Simulation summary

| crystal | symmetry | functional | result |
|---|---|---|---|
| CaIr2Ga3 | Cmcm | DFT (r2SCAN) | Ca-site Vzz -2.34 ×10²¹ V/m²; Ca-site field-gradient asymmetry parameter 0.01; magnitude of the Ca quadrupole coupling constant 2.31 MHz; highest pure quadrupole resonance frequency of calcium 0.495 MHz |
| La2Re3B7 | Pcca | DFT (r2SCAN) | La-site Vzz -16.9 ×10²¹ V/m²; La-site field-gradient asymmetry parameter 0.81; magnitude of the La quadrupole coupling constant 84.3 MHz; highest pure quadrupole resonance frequency of lanthanum 16.8 MHz |
| Mo2Mn3Ni | P63/mmc | DFT (r2SCAN) | Mo-site Vzz 1.91 ×10²¹ V/m²; Mo-site field-gradient asymmetry parameter 0.94; magnitude of the Mo quadrupole coupling constant 1.01 MHz; highest pure quadrupole resonance frequency of molybdenum 0.271 MHz; Mn-site Vzz 1.62 ×10²¹ V/m²; Mn-site field-gradient asymmetry parameter 0.00 |
| Nb2AuN | Cmcm | DFT (r2SCAN) | N-site Vzz 0.35 ×10²¹ V/m²; N-site field-gradient asymmetry parameter 0.57; magnitude of the N quadrupole coupling constant 0.172 MHz; highest pure quadrupole resonance frequency of nitrogen 0.154 MHz |
| As2BaPb2 | R-3m, no. 166 | r²SCAN+rVV10 | Ba-site Vzz -1.80 ×10²¹ V/m²; Ba-site field-gradient asymmetry parameter 0.00; magnitude of the Ba quadrupole coupling constant 10.3 MHz; highest pure quadrupole resonance frequency of barium 5.13 MHz; Pb-site Vzz -9.52 ×10²¹ V/m²; Pb-site field-gradient asymmetry parameter 0.00 |
| Au6In2Si | R-3m, no. 166 | DFT (r2SCAN) | In-site Vzz -15.3 ×10²¹ V/m²; In-site field-gradient asymmetry parameter 0.00; magnitude of the In quadrupole coupling constant 286 MHz; highest pure quadrupole resonance frequency of indium 47.7 MHz; Si-site Vzz 3.08 ×10²¹ V/m²; Si-site field-gradient asymmetry parameter 0.00 |
| MgRuGe | P4/nmm | DFT (r2SCAN) | Mg-site Vzz -1.52 ×10²¹ V/m²; Mg-site field-gradient asymmetry parameter 0.00; magnitude of the Mg quadrupole coupling constant 7.30 MHz; highest pure quadrupole resonance frequency of magnesium 2.19 MHz; Ru-site Vzz 5.80 ×10²¹ V/m²; Ru-site field-gradient asymmetry parameter 0.00 |
| MnNi15Zn4 | P4/mmm, no. 123 | DFT (r2SCAN) | Mn-site Vzz -0.31 ×10²¹ V/m²; Mn-site field-gradient asymmetry parameter 0.00; magnitude of the Mn quadrupole coupling constant 2.44 MHz; highest pure quadrupole resonance frequency of manganese 0.732 MHz |
| CrMnO6Te | C2/c, no. 15 | r²SCAN+U | Mn-site Vzz -4.19 ×10²¹ V/m²; Mn-site field-gradient asymmetry parameter 0.51; magnitude of the Mn quadrupole coupling constant 33.4 MHz; highest pure quadrupole resonance frequency of manganese 9.58 MHz; Cr-site Vzz 1.18 ×10²¹ V/m²; Cr-site field-gradient asymmetry parameter 0.58 |
| CsLiSbTl | R3m, no. 160 | r²SCAN+rVV10 | Cs-site Vzz -5.17 ×10²¹ V/m²; Cs-site field-gradient asymmetry parameter 0.00; magnitude of the Cs quadrupole coupling constant 0.429 MHz; highest pure quadrupole resonance frequency of cesium 0.092 MHz; Li-site Vzz 0.22 ×10²¹ V/m²; Li-site field-gradient asymmetry parameter 0.00 |
| C5H11NO2 | P21/c, no. 14 | r²SCAN+rVV10 | N-site Vzz -7.79 ×10²¹ V/m²; N-site field-gradient asymmetry parameter 0.33; magnitude of the N quadrupole coupling constant 3.85 MHz; highest pure quadrupole resonance frequency of nitrogen 3.21 MHz |
| C3GeTi6 | P21/m, no. 11 | DFT (r2SCAN) | Ge-site Vzz 14.4 ×10²¹ V/m²; Ge-site field-gradient asymmetry parameter 0.39; magnitude of the Ge quadrupole coupling constant 68.4 MHz; highest pure quadrupole resonance frequency of germanium 11.3 MHz |
| Co2F6Rb | C2/m, no. 12 | r²SCAN+U | Co-site Vzz 11.4 ×10²¹ V/m²; Co-site field-gradient asymmetry parameter 0.97; magnitude of the Co quadrupole coupling constant 115 MHz; highest pure quadrupole resonance frequency of cobalt 22.2 MHz |
| Ga3NiSn2Y3 | P-62m, no. 189 | DFT (r2SCAN) | Y-site Vzz -0.93 ×10²¹ V/m²; Y-site field-gradient asymmetry parameter 0.78; Ni-site Vzz 0.47 ×10²¹ V/m²; Ni-site field-gradient asymmetry parameter 0.00; magnitude of the Ni quadrupole coupling constant 1.83 MHz; highest pure quadrupole resonance frequency of nickel 0.914 MHz |
| DyPd2Ge | Pnma | DFT (r2SCAN) | Pd-site Vzz -5.67 ×10²¹ V/m²; Pd-site field-gradient asymmetry parameter 0.52; magnitude of the Pd quadrupole coupling constant 90.5 MHz; highest pure quadrupole resonance frequency of palladium 25.9 MHz; Ge-site Vzz 5.25 ×10²¹ V/m²; Ge-site field-gradient asymmetry parameter 0.70 |
| alpha-MoB2 | P6/mmm | DFT (r2SCAN) | Mo-site Vzz 2.88 ×10²¹ V/m²; Mo-site field-gradient asymmetry parameter 0.00; magnitude of the Mo quadrupole coupling constant 1.53 MHz; highest pure quadrupole resonance frequency of molybdenum 0.459 MHz; B-site Vzz 0.38 ×10²¹ V/m²; B-site field-gradient asymmetry parameter 0.00 |